Calculated properties

Formula; Symmetry; Functional; Remark; Result
CaInO2Br; #12; DFT (PBEsol); -; volume of the conventional unit cell (Z = 4) 373.8 Å³
Ga5BAs6; #156; DFT-LDA; -; "unit cell volume (Z = 1) 251.8 Å³; volume per atom 20.98 Å³"
Zr2MoAu; Fm-3m; hybrid DFT (HSE06); -; "unit cell volume 302.9 Å³; number of formula units Z 4; volume per atom 18.93 Å³"
SrCaGa3; #63; DFT (r2SCAN); -; "volume of the unit cell 520.4 Å³; number of formula units Z 4"
ordered Mg0.25Cd0.25Zn0.5S; #6; DFT (PBE); -; "unit-cell volume 178.0 Å³; number of atoms in the cell 8; volume per atom 22.25 Å³"
Zr4AlC2As; #187; PET-OMAD-S (machine-learned potential); -; "volume of the conventional unit cell 131.8 Å³; number of formula units Z 1"
BeHCl; #36; rev-vdW-DF2; -; "volume of the unit cell 171.7 Å³; number of atoms in the cell 12"
Mn2Nb2O7; #227; PBE+U; -; "cell volume V 1126 Å³; number of formula units Z 8"
MnFePd; Cm; PET-OMat-S (machine-learned potential); doubtful; "cell volume V 82.83 Å³; number of formula units Z 2"
BaHN; I4mm; DFT (r2SCAN); -; "volume of the conventional unit cell 104.5 Å³; number of atoms in the cell 6"
RaPtSi; #187; DFT (r2SCAN); -; "unit cell volume 80.34 Å³; number of formula units Z 1; volume per atom 26.78 Å³"
La2Ni4Sb2CN; C2/m; HSE03; -; "unit cell volume 329.4 Å³; number of atoms in the cell 20"
Pd2HfGe; #63; DFT (r2SCAN); -; unit cell volume (Z = 4) 263.5 Å³
NiCoO2; #166; r²SCAN+U; -; volume of the conventional unit cell (hexagonal axes, 12 atoms) 116.8 Å³
In2AlGaN4; #156; DFT (PBEsol); -; "volume of the conventional unit cell 105.4 Å³; number of formula units Z 1"
TiSi2O6; C2; DFT-LDA; -; unit cell volume (Z = 2) 247.5 Å³
lanthanum(III) selenide; #11; DFT (PBEsol); -; volume of the unit cell (Z = 2) 315.3 Å³
LiNbFeSn; #216; LAK; -; "volume of the unit cell 239.3 Å³; number of formula units Z 4; volume per atom 14.95 Å³"
Mg3BeO4; #8; MS0; -; "unit cell volume (Z = 2) 167.6 Å³; volume per atom 10.47 Å³"
ScB2N3; #8; DFT (PBE); -; unit cell volume (24 atoms) 211.5 Å³
MnRuSe2; #115; rev-vdW-DF2; -; "unit cell volume 79.69 Å³; number of formula units Z 1"
Mn3ZnCr8O16; #21; PBE+U; -; "conventional cell volume 627.8 Å³; number of atoms in the cell 56"
hexagonal-diamond Ge; P63/mmc; MACE-MPA-0+D3(BJ) (machine-learned potential); -; "unit-cell volume 91.92 Å³; number of atoms in the cell 4"
orthorhombic silicon disulfide; #72; r²SCAN+rVV10; -; "conventional cell volume 292.0 Å³; number of formula units Z 4; volume per atom 24.33 Å³"
BaMgSe2; #62; DFT (r2SCAN); -; "volume of the conventional unit cell 477.9 Å³; number of formula units Z 4; volume per atom 29.87 Å³"
Sr2Ca2Cd2P2BiSb; #8; r²SCAN+SOC; -; cell volume V (20 atoms) 578.4 Å³
Ta2Ti3Mn; R-3m; SevenNet-l3i5 (machine-learned potential); -; "unit cell volume (hexagonal axes) 286.2 Å³; number of atoms in the cell 18"
CoAl4Ni2Cu; #99; DFT (PBEsol); -; unit cell volume (Z = 1) 95.12 Å³
MgAgPdAu; #47; DFT-LDA; -; "unit cell volume (4 atoms) 62.21 Å³; volume per atom 15.55 Å³"
LaScTa2O8; C2; r²SCAN+SOC; -; unit cell volume (24 atoms) 297.9 Å³
Ba2AlVO6; #225; PET-MAD-S 1.6 (machine-learned potential); -; cell volume V (Z = 4) 475.5 Å³
ZrCo6Ge6; #191; WC; -; "conventional cell volume 167.5 Å³; number of atoms in the cell 13"